First-principles data

## MgS2O7 in P212121
r2SCAN results
unit cell volume (Z = 4): 527.6 Å³
volume per atom: 13.19 Å³